Hf3O5 (#119) | r2SCAN | volume of the unit cell (16 atoms) 190.7 Å³
ordered PbSe0.5Te0.5 (#166) | SevenNet-0 (machine-learned potential) | conventional cell volume (hexagonal axes) 393.1 Å³ | number of atoms in the cell 12
Li2NbBiO6 (R3) | PBE | unit-cell volume (hexagonal axes) 369.8 Å³ | number of formula units Z 3
PbAl2ZrO6 (#155) | PBEsol | conventional cell volume (hexagonal axes) 313.0 Å³ | number of atoms in the cell 30
Ca6NiRhCu2 (#6) | PET-OMat-S (machine-learned potential) | unit-cell volume (10 atoms) 252.5 Å³ | volume per atom 25.25 Å³
NaPtAgGe2 (#119) | HSE06 | volume of the unit cell 196.4 Å³ | number of atoms in the cell 10
Cr2TiO5 (#15) | HSE06 | unit cell volume 323.2 Å³ | number of atoms in the cell 32
Ba2AuCu (Amm2) | PET-OMat-S (machine-learned potential) | volume of the unit cell (Z = 2) 270.8 Å³
Nowotny–Juza LiCdP | PBE+D3 | unit cell volume (Z = 4) 221.0 Å³
ZrVAs (#69) | HSE06 | unit-cell volume 393.2 Å³ | number of atoms in the cell 24 | volume per atom 16.38 Å³
Sn3Mg2Se2Te3 (#71) | PBEsol | cell volume V (Z = 2) 546.1 Å³
Rh10ZnCd (#139) | r2SCAN+D3(BJ)-ATM | cell volume 336.7 Å³ | number of formula units Z 2
CsTlTaSI5 (#44) | r2SCAN | unit cell volume (18 atoms) 744.0 Å³
MgSi2 (#166) | r2SCAN | volume of the unit cell (hexagonal axes) 171.7 Å³ | number of atoms in the cell 9 | volume per atom 19.08 Å³
Ba2Ag2Bi2SeS5 (Pm) | HSE06 | cell volume V 321.7 Å³ | number of formula units Z 1 | volume per atom 26.81 Å³
GaInAsSb (#160) | PET-OMat-S (machine-learned potential) | volume of the unit cell (hexagonal axes) 362.2 Å³ | number of formula units Z 3